Calculated properties

monoclinic ZnAg2F6 (P21/c); r²SCAN; K/μ 3.60; P-wave velocity VP 3.60 km/s; shear sound velocity 1.62 km/s; Debye velocity 1.83 km/s; ΘD 223 K; amorphous limit of the lattice thermal conductivity 0.64 W/mK
tetragonal Ga5AuTe8 (001) surface (P-42m); r2SCAN+rVV10; valence band maximum below the vacuum level 4.90 eV